Computed values

Compound; Space group; Case; Functional; Remark; Result
La3CoGa3Ge2; P-62m; -; r2SCAN; -; "Ga 4s PDOS per atom integrated over occupied states 1.1; normalized first moment of the occupied Ga 4s projected density of states about EF -6.22 eV; Ga 4p PDOS per atom integrated over occupied states 2.0; normalized first moment of the occupied Ga 4p projected density of states about EF -2.88 eV; Ge 4s PDOS per atom integrated over occupied states 1.3; normalized first moment of the occupied Ge 4s projected density of states about EF -8.16 eV"
(110)-oriented Hf5ZnSnSb2 surface; Cmcm, orthorhombic; -; r2SCAN; -; surface energy σ 1.37 J/m2
CoCrSe2; Pmm2, orthorhombic; evaluated at temperature T = 600 K; r2SCAN+rVV10; -; "median mean free path Λ of thermal energy carriers 30 nm; median speed of heat-carrying phonons 2.1 km s⁻¹; median lifetime of heat-carrying phonons 13 ps"
Cu2MgSiS4; I-42m, tetragonal; -; r2SCAN; -; "high-frequency dielectric constant 6.06; ionic contribution to the dielectric constant 2.14; refraction index 2.46; refractive index anisotropy (Δn) 0.088; normal-incidence reflectivity from ε∞ 0.178; electronic polarizability 22.3 Å³ per formula unit"
Zr2Pt9Bi; P4/mmm; -; r2SCAN; -; "zirconium electric field gradient (Vzz) -0.53 ×10²¹ V/m²; asymmetry parameter of the electric field gradient at Zr 0.00; absolute value of eQV_zz/h at the zirconium nucleus 2.28 MHz; highest ν_NQR(Zr) 0.683 MHz; bismuth electric field gradient (Vzz) 18.6 ×10²¹ V/m²; asymmetry parameter of the electric field gradient at Bi 0.00"
CoGaCrO4; P4122, tetragonal; -; r2SCAN+U; -; volume per atom 10.4 Å^3/atom
alpha-N; Pa-3, cubic; -; r2SCAN+rVV10 shifted to the HSE06 gap; -; "direct absorption onset at α = 10 μm⁻¹ 10.76 eV; direct optical absorption coefficient α at λ = 589 nm 0.00 per μm; η_max of an ideal 0.5 μm thick solar cell (direct transitions only) 0.0 %"
CoAl(110) coating on MgSiN2(010) (β-NaFeO2 structure); -; -; r2SCAN+rVV10; this method failed its lab check; "work of interfacial separation per unit area 1.92 J/m2; work of adhesion Wad (at most 2γ_metal) 1.92 J/m2; wetting angle 106 °"
Ti4RhCu; P4/mmm; -; r2SCAN; -; "ε2^inter(3 eV) 11; ε2^inter(5 eV) 10"
Na2MgAlF7 weberite; -; -; r2SCAN; -; "linear pressure coefficient of Eg 84.6 meV/GPa; theoretical V(dE_g/dV) -6.03 eV; theoretical direct-gap volume deformation potential aV -6.68 eV; bulk modulus under hydrostatic loading 71.2 GPa"
CaAu2Ga2; P4/nmm, tetragonal; -; r2SCAN; -; "average Ca Bader charge 1.47 e; average Au Bader charge -1.10 e; average Ga Bader charge 0.37 e"
Fe6CN; R-3; -; r2SCAN; -; "lightness (L*) 79; CIELAB a* 1; colour coordinate b* 3; CIE 1976 a,b chroma 3"
La4CuMn3P3O4Te; P4/nmm, tetragonal; -; r2SCAN; -; compression modulus 77 GPa
C12H10Br2Te; I41, tetragonal; -; r2SCAN+rVV10; -; "effective hole mass parallel to the ab plane 2.0 m_e; c-axis hole mass mh,c 7.6 m_e"
Al2Ga3P4As; R3m; -; PBEsol; -; directionally averaged hole effective mass (harmonic mean) 0.272 m_e
tetragonal tungsten bronze Ba3Ta5O15; -; -; r2SCAN; -; "mean Bader atomic volume of barium 22.4 Å3; mean Bader atomic volume of tantalum 9.2 Å3; mean Bader atomic volume of oxygen 13.6 Å3"
SrCr2(P2O7)2; P-1, triclinic; -; r2SCAN+U; -; formation enthalpy -2.65 eV per atom
La2Co2In2C; C2/m, monoclinic; -; r2SCAN; -; "La 5d PDOS per atom integrated over occupied states 2.1; normalized first moment of the occupied La 5d projected density of states about EF -2.18 eV; La 4f PDOS per atom integrated over occupied states 0.2; normalized first moment of the occupied La 4f projected density of states about EF -1.56 eV; Co 3d PDOS per atom integrated over occupied states 7.8; normalized first moment of the occupied Co 3d projected density of states about EF -1.74 eV"
SiC(110) [F-43m] covered by cubic PdCu3(110); -; -; r2SCAN+rVV10; this method failed a lab check: work of separation; interface separation energy 2.80 J/m2
Cs2MgPu2S6; C2/m; -; r2SCAN+rVV10; -; volume per atom 29.9 Å^3/atom
SrHg4F12; Im-3, cubic; -; r2SCAN; -; "Hg 5d PDOS per atom integrated over occupied states 9.7; normalized first moment of the occupied Hg 5d projected density of states about EF -4.63 eV; F 2p PDOS per atom integrated over occupied states 5.7; normalized first moment of the occupied F 2p projected density of states about EF -2.74 eV"
Ca3CuGe3; C2/m; -; r2SCAN; -; formation enthalpy -0.66 eV per atom
Ti3Ta4W2; P-1; -; r2SCAN; -; "minimum titanium–tungsten bond distance d_min 2.70 Å; Ti–Ti nearest-neighbor distance 2.72 Å; minimum tantalum–tungsten bond distance d_min 2.73 Å"
AlPS4; I222; -; r2SCAN; -; "Kurtz–Perry effective second-harmonic generation coefficient dKP 3.96 pm/V; maximum second-order NLO coefficient d for co-polarized fundamental and SH waves 5.41 pm/V; Miller's delta 0.147 pm/V"